First-principles data

formula & space group & method & largest thickness-shear coupling k² [%] & maximum e31,f [C/m²] & largest piezoelectric energy harvesting (PEH) figure of merit [GPa] \\
\hline
InBi3S6 & R3m & r²SCAN+rVV10 and r²SCAN & 20.1 & 2.35 & 9.8 \\
SnO & P2_12_12_1 & r2SCAN & 5.0 & 0.40 & 1.3 \\
CuBS2 & I-42d & r2SCAN & 0.2 & 0.19 & 0.4 \\
BeAg2GeS4 & I-4 & r2SCAN & 5.5 & 0.37 & 1.7 \\
BaSi4O9 & P-6c2 & r2SCAN & 0.0 & 0.01 & 0 \\
Ga5As3S3 & Pmm2 & r2SCAN & 1.9 & 0.25 & 0.58 \\
GdLa15O24 & C2 & r²SCAN and HSE06 & 0.0 & 0.03 & 0 \\
ordered Mg0.5Zn0.5SiAs2 & I-4 & r2SCAN & 0.1 & 0.08 & 0.1 \\